DFT results

Gd3AlC in Pm-3m, -1.2% biaxial strain in the (001) plane
functional: r2SCAN meta-GGA
lowest Γ-point phonon frequency excluding acoustic modes (imaginary reported as negative): 59.03 cm⁻¹